DFT results

* HfHgS2 (#166): vdW-DF-cx volume of the conventional unit cell (hexagonal axes) 271.1 Å³, number of atoms in the cell 12
* LuO6Sc3 (#146): mBEEF volume of the conventional unit cell (hexagonal axes, Z = 3) 371.4 Å³
* Ag5Sn (#12): r2SCAN volume of the conventional unit cell (12 atoms) 219.0 Å³
* BCr2DyP (#63): PBE volume of the conventional unit cell (Z = 4) 280.2 Å³